Computed values

Zr2FePdSb2 [I-42d] by DFT-r2SCAN -> elastic constant C$_{11}$ 231 GPa, elastic constant C$_{12}$ 93.8 GPa, elastic constant C$_{13}$ 87.7 GPa, elastic constant C$_{33}$ 242 GPa, elastic constant C$_{44}$ 67.0 GPa, elastic constant C$_{66}$ 62.1 GPa
P-6m2 TaN(10-10) deposited on F-43m LiZnN(110) by r²SCAN+rVV10 with HSE06 band edges (remark: this method failed a lab check: a barrier's change between two metals on one substrate) -> Schottky barrier to the conduction band 0.287 eV, Schottky barrier to the valence band 1.61 eV
Al(111) on a WSi$_{2}$(110) (molybdenum disilicide type) substrate by r²SCAN+rVV10 -> separation work 2.80 J/m^2, work of adhesion (capped at twice the metal surface energy) 2.06 J/m^2, contact angle θ 0 degrees, interface spacing 2.25 angstrom
Li$_{6}$FeBr$_{8}$ [I4/mmm, #139] by DFT-HSE06 -> calculated electronic band gap 3.88 eV
brookite TiO$_{2}$ [Pbca, #61] by DFT-r2SCAN -> elastic constant C$_{11}$ 316 GPa, elastic constant C$_{12}$ 177 GPa, elastic constant C$_{13}$ 153 GPa, elastic constant C$_{22}$ 313 GPa, elastic constant C$_{23}$ 165 GPa, elastic constant C$_{33}$ 323 GPa
LiNbRuSi [F-43m, #216] by DFT (LDA) -> calculated direct gap E$_{g}$,dir 1.250 eV
Cu$_{2}$MnI$_{4}$ [I-42m, #121], lattice fixed to that of Cu$_{2}$CoI$_{4}$ by DFT-PBEsol -> magnetic moment per atom 0.00 Bohr magnetons per atom
Pd$_{5}$PtAl$_{6}$ [Immm, #71] by DFT-r2SCAN -> ⟨q$_{Bader}$⟩(Pd) -1.73 e, ⟨q$_{Bader}$⟩(Pt) -2.67 e, ⟨q$_{Bader}$⟩(Al) 1.89 e